Computed values

Task: estimate the hybrid DFT (HSE06) result for CoNiP (space group F-43m, no. 216).
Answer: maximum absolute site-projected moment within Co spheres 1.39 Bohr magnetons

Task: estimate the HSEsol result for CsLu₇S₁₁ (space group Cmce, no. 64).
Answer: formation enthalpy -2.2 eV per atom

Task: estimate the DFT (PBEsol) result for AgInS₂ (space group Pmn2₁, no. 31) (remark: without LO-TO splitting).
Answer: top zone-centre optical mode 348 cm-1

Task: estimate the DFT (PBEsol) result for Sr₃Lu₄O₉ (space group R3, no. 146).
Answer: calculated Eg (direct) 3.229 eV